Calculated properties

PBE+D3(BJ) run on In4TeSe2S (P3m1) finished: volume of the unit cell (8 atoms) = 239.4 Å³
DFT-r2SCAN run on CuNdSb₂ (No. 129) finished: volume of the unit cell (Z = 2) = 192.8 Å³
DFT-PBE run on cubic PdS₂ finished: volume of the unit cell = 211.0 Å³, number of formula units Z = 4
DFT-PBE run on Pt₃CaSi₂ (No. 191) finished: volume of the unit cell (6 atoms) = 104.3 Å³